Simulation summary

Compound & Space group & Theory & Remark & Result \\
\hline
In2Ga2SeTe3 & R3m & PBEsol & - & conventional cell volume (hexagonal axes) 617.0 Å³; number of formula units Z 3 \\
tetragonal CuCo2Fe & #123 & PET-OMat-S (machine-learned potential) & - & volume of the unit cell (4 atoms) 45.18 Å³ \\
hexagonal SnNiGd & #194 & PBEsol & - & cell volume V (Z = 2) 121.8 Å³ \\
BiMgO2Br & P21/m & vdW-DF3-opt2 & - & conventional cell volume (Z = 2) 194.8 Å³ \\
1T-HfSe2 & P-3m1 & LDA & - & unit cell volume 69.52 Å³; number of atoms in the cell 3 \\
Ba3Si2B6O16 & P-1 & r2SCAN & - & volume of the unit cell 310.2 Å³; number of atoms in the cell 27; volume per atom 11.49 Å³ \\
OH2BrCl3 & Cm & vdW-DF2 & - & unit-cell volume 315.6 Å³; number of atoms in the cell 14 \\
tetragonal PdCoSr2O4 & #139 & r2SCAN+U & - & unit cell volume 219.8 Å³; number of atoms in the cell 16 \\
tetragonal Ta3B2 & #127 & PET-OMat-S (machine-learned potential) & - & unit-cell volume 127.3 Å³; number of atoms in the cell 10; volume per atom 12.73 Å³ \\
rhombohedral Mn5Ge & #155 & r2SCAN & not the ground state; doubtful & volume of the unit cell (hexagonal axes) 262.5 Å³; number of formula units Z 3 \\
ZrAgIn & F-43m & GAM & - & unit cell volume (Z = 4) 290.7 Å³ \\
tetragonal SnAgLiN2 & #115 & PBEsol & - & unit-cell volume (Z = 1) 68.82 Å³; volume per atom 13.76 Å³ \\
tetragonal Al3Cu3Ag & #107 & MACE-MPA-0 (machine-learned potential) & - & conventional cell volume 198.6 Å³; number of atoms in the cell 14 \\
tetragonal Zr2N2O & #139 & PBEsol & - & cell volume V (Z = 2) 175.3 Å³ \\
tetragonal MnLaSrO4 & #107 & r2SCAN & - & cell volume (Z = 2) 188.2 Å³ \\
rhombohedral CuPt2Th & #166 & r2SCAN & - & volume of the unit cell (hexagonal axes) 652.7 Å³; number of formula units Z 9; volume per atom 18.13 Å³ \\
triclinic In3Zn10Au14Li & #1 & r2SCAN & - & volume of the conventional unit cell 938.6 Å³; number of atoms in the cell 56 \\
trigonal VHfSi2C4 & #156 & MS-PBEl & - & unit-cell volume 96.33 Å³; number of formula units Z 1 \\
trigonal Sb4As2Te3 & #164 & r2SCAN+D4 & - & cell volume V 260.6 Å³; number of formula units Z 1; volume per atom 28.96 Å³ \\
tetragonal InBN2 & #115 & PET-MAD-S 1.6 (machine-learned potential) & - & unit cell volume 39.78 Å³; number of formula units Z 1 \\
Hf8Co2Pt & C2/m & r2SCAN & - & conventional cell volume 426.6 Å³; number of atoms in the cell 22 \\
Hg2GaAlS4 & I-4 & PBE & - & cell volume 400.3 Å³; number of formula units Z 2 \\
trigonal CrMgF6 & #149 & r2SCAN & - & unit cell volume 89.19 Å³; number of formula units Z 1; volume per atom 11.15 Å³ \\
monoclinic Mn4InLiO10 & #6 & PBE+U & - & cell volume V 199.7 Å³; number of atoms in the cell 16 \\